Calculated properties

Formula  Symmetry  Theory  Crystal density [g/cm^3]  Average nearest-neighbour interatomic distance [Å]  Lattice parameter a [Å]  Unit-cell parameter c [Å]  Average distance from Bi to its 3 nearest neighbors [Å]  Average distance from Y to its 3 nearest neighbors [Å]
YBi3Se4F4  P3m1  r2SCAN+D3(BJ)  7.144  2.450  8.132  4.496  2.551  2.142